{"compound": "monoclinic C9H18ClNO2", "space_group": "P21", "method": "r²SCAN+rVV10", "electron mass (along b) [m_e]": 6.2, "electron mass (at 2° from c) [m_e]": 22}
{"compound": "tetragonal silver zinc fluoride (Ag2ZnF8)", "space_group": "P4/mcc", "method": "r²SCAN", "electron mass (in the ab plane) [m_e]": 4.0, "electron mass (along c) [m_e]": 0.99}
{"compound": "Cs2NbBr5Cl", "space_group": "I4mm", "method": "r²SCAN+rVV10", "electron mass (in the ab plane) [m_e]": 2.6, "electron mass (along c) [m_e]": 1.5}
{"compound": "monoclinic InKO7P2", "space_group": "P21/c", "method": "r²SCAN", "electron mass (along b) [m_e]": 0.46, "electron mass (along [10−1]) [m_e]": 0.57, "electron mass (at 7° from [101]) [m_e]": 0.60}